* Sr2AsF (Pmmn): r2SCAN meta-GGA bulk modulus B 46 GPa
* orthorhombic LuSCl (Pmmn): r²SCAN+rVV10 avg. Bader vol. (Lu) 13.6 Å^3, avg. Bader vol. (S) 29.6 Å^3, avg. Bader vol. (Cl) 31.9 Å^3
* Pb2HfNbO6 (P4/mmm), P4/mmm order with 33% unlike pairs: r2SCAN meta-GGA atomic volume 14 Å³ per atom
* amorphous Ge24S61.6Te14.4: r²SCAN+D3 (remark: a learned potential made the glass) formation energy per atom (ΔEf) -0.175 eV atom⁻¹
* Rb3Ca2H7 (I4/mmm): r2SCAN meta-GGA average electron effective mass 0.84 mₑ
* rhombohedral BiMg2RhO6 (R3): r2SCAN meta-GGA shear modulus μ 83.2 GPa, tensile modulus 213 GPa, transverse contraction ratio 0.28, calculated density 6.73 g/cm3, bulk modulus B 160 GPa, elastic anisotropy (universal index) 0.11
* triclinic KGdMo2O8 (potassium gadolinium molybdate) (P-1), (01-1) face, outermost layer O, subsurface O and 2 O: r2SCAN meta-GGA ESS − EV (filled surface states) 0.16 eV, mean of the two principal surface stresses (tension positive) 0.5 N/m
* monoclinic C12H6Li2O4 (dilithium naphthalenedicarboxylate) (P21/c), substitutional F impurity at the O site, Wyckoff position 4e at (0.1, 0.67, 0.57): HSE06 hybrid DFT (remark: further charges may be stable) (+1/0) defect level above the top of the valence band 1.99 eV, (+1/0) defect level below the bottom of the conduction band 1.27 eV